According to r²SCAN+U, MgVO3 (Cmcm) has a mean on site force constant (Mg) of 189 N/m, a mean on site force constant (V) of 606 N/m and a mean on site force constant (O) of 251 N/m. According to r²SCAN+U, InGaCrF₆ (C2) has a mean on site force constant (In) of 27 N/m, a mean on site force constant (Ga) of 355 N/m, a mean on site force constant (Cr) of 222 N/m and a mean on site force constant (F) of 114 N/m. According to r²SCAN, Ca6ZrO8 (Fm-3m) has a mean on site force constant (Ca) of 146 N/m, a mean on site force constant (Zr) of 388 N/m and a mean on site force constant (O) of 144 N/m. According to r²SCAN+U, SmMn(SeO₃)₂Cl (P1̄) has a mean on site force constant (Sm) of 187 N/m, a mean on site force constant (Mn) of 108 N/m, a mean on site force constant (Se) of 549 N/m, a mean on site force constant (Cl) of 55 N/m and a mean on site force constant (O) of 230 N/m. At the r²SCAN+U level, Y₃VO₅(OH)₃ (P2₁/m) shows a mean on site force constant (Y) of 235 N/m, a mean on site force constant (V) of 576 N/m, a mean on site force constant (O) of 267 N/m and a mean on site force constant (H) of 277 N/m. At the r²SCAN+U level, Ca2MnZrO6 (P21/c) shows a mean on site force constant (Ca) of 118 N/m, a mean on site force constant (Mn) of 442 N/m, a mean on site force constant (Zr) of 371 N/m and a mean on site force constant (O) of 194 N/m. At the r²SCAN level, Nb₂(PO₄)₃ (C2/c) shows a mean on site force constant (Nb) of 487 N/m, a mean on site force constant (P) of 918 N/m and a mean on site force constant (O) of 328 N/m. According to r²SCAN, SrGeO₃ (P2₁2₁2₁) has a mean on site force constant (Sr) of 98 N/m, a mean on site force constant (Ge) of 583 N/m and a mean on site force constant (O) of 238 N/m. According to r²SCAN, Cu2CdGeSeS3 (Cm) has a mean on site force constant (Cu) of 60 N/m, a mean on site force constant (Cd) of 89 N/m, a mean on site force constant (Ge) of 218 N/m, a mean on site force constant (Se) of 139 N/m and a mean on site force constant (S) of 147 N/m. At the r²SCAN level, ZrIrSb (F4̄3m) shows a mean on site force constant (Zr) of 211 N/m, a mean on site force constant (Ir) of 204 N/m and a mean on site force constant (Sb) of 186 N/m. According to r²SCAN, Gd₃NbO₇ (Pnma) has a mean on site force constant (Gd) of 204 N/m, a mean on site force constant (Nb) of 484 N/m and a mean on site force constant (O) of 180 N/m. According to r²SCAN+U, CuCrO2 (P63/mmc) has a mean on site force constant (Cu) of 170 N/m, a mean on site force constant (Cr) of 367 N/m and a mean on site force constant (O) of 267 N/m. At the r²SCAN+rVV10 level, In2GaAs3 (I-4m2) shows a mean on site force constant (In) of 140 N/m, a mean on site force constant (Ga) of 129 N/m and a mean on site force constant (As) of 160 N/m. At the r²SCAN+rVV10 level, MgSc2Te4 (Fd-3m) shows a mean on site force constant (Mg) of 78 N/m, a mean on site force constant (Sc) of 96 N/m and a mean on site force constant (Te) of 91 N/m. According to r²SCAN, Y₁₀Mn₁₃C₁₈ (I4̄3m) has a mean on site force constant (Y) of 176 N/m, a mean on site force constant (Mn) of 269 N/m and a mean on site force constant (C) of 242 N/m. According to r²SCAN+U+rVV10, CsWCl₆ (C2/c) has a mean on site force constant (Cs) of 28 N/m, a mean on site force constant (W) of 334 N/m and a mean on site force constant (Cl) of 90 N/m. At the r²SCAN level, Gd₂VO₄(AsO₄) (I4̄m2) shows a mean on site force constant (Gd) of 215 N/m, a mean on site force constant (V) of 817 N/m, a mean on site force constant (As) of 789 N/m and a mean on site force constant (O) of 250 N/m. According to r²SCAN, Cu₂InO₄ (I4₁/a) has a mean on site force constant (Cu) of 329 N/m, a mean on site force constant (In) of 177 N/m and a mean on site force constant (O) of 209 N/m. According to r²SCAN, KLi₆BiO₆ (R3̄m) has a mean on site force constant (K) of 38 N/m, a mean on site force constant (Li) of 91 N/m, a mean on site force constant (Bi) of 480 N/m and a mean on site force constant (O) of 163 N/m. At the r²SCAN level, Na3LiPb2O6 (C2/m) shows a mean on site force constant (Na) of 60 N/m, a mean on site force constant (Li) of 31 N/m, a mean on site force constant (Pb) of 341 N/m and a mean on site force constant (O) of 140 N/m. At the r²SCAN level, Ru₅Si₃ (Pbam) shows a mean on site force constant (Ru) of 233 N/m and a mean on site force constant (Si) of 158 N/m. At the r²SCAN level, W3Ni3C (Fd-3m) shows a mean on site force constant (W) of 220 N/m, a mean on site force constant (Ni) of 208 N/m and a mean on site force constant (C) of 241 N/m. At the r²SCAN level, SrAl₂Sb₂O₇ (R32) shows a mean on site force constant (Sr) of 86 N/m, a mean on site force constant (Al) of 461 N/m, a mean on site force constant (Sb) of 380 N/m and a mean on site force constant (O) of 248 N/m. At the r²SCAN level, NbV₂Al (Fm3̄m) shows a mean on site force constant (Nb) of 214 N/m, a mean on site force constant (V) of 159 N/m and a mean on site force constant (Al) of 145 N/m.